Calculated properties

- monoclinic SnBa2Br (C2/m, #12): r2SCAN+rVV10 volume of the conventional unit cell (Z = 4) 631.4 Å³
- TaNbPt2Au8 (C2/m): HISS volume of the conventional unit cell 405.6 Å³, number of atoms in the cell 24
- monoclinic CdLi3Na3Br8 (C2/m, #12): PET-MAD-S 1.6 (machine-learned potential) volume of the unit cell (30 atoms) 755.1 Å³, volume per atom 25.17 Å³
- CoNi3Ge4 (R3): DFT-PBE cell volume (hexagonal axes, 24 atoms) 312.4 Å³, volume per atom 13.02 Å³
- tetragonal CoCeSiGe2 (I4mm, #107): DFT-HSE06 unit cell volume 167.8 Å³, number of atoms in the cell 10
- CoCu4 (C2/m): EAM (force field) cell volume V 116.8 Å³, number of formula units Z 2, volume per atom 11.68 Å³
- monoclinic Ga2RbCsS4 (C2, #5): PBE+D3 volume of the conventional unit cell 492.9 Å³, number of atoms in the cell 16
- NaZnP (P4/nmm): DFT-PBEsol volume of the conventional unit cell 110.0 Å³, number of atoms in the cell 6